Calculated properties

| Formula | Theory | Result |
|---|---|---|
| hexagonal MgTe (101̄0) with a hexagonal MgB₂ (101̄1) overlayer | r2SCAN+rVV10 | shortest distance across 2.30 Å; interface dipole -0.906 eV |
| tetragonal BaTiO₃ (110) with a SiO₂ (100) (P4₁2₁2) overlayer | r2SCAN+rVV10 | shortest distance across 1.60 Å |
| hexagonal AlN (0001)A with a tetragonal MoSi₂ (101) overlayer, coincidence cell 2 | r2SCAN+rVV10 | shortest distance across 1.84 Å |
| P63/mmc V2GaC(0001) on I4/mmm RbAgO(101) | r2SCAN+rVV10 | shortest distance across 1.96 Å; interface dipole 3.44 eV |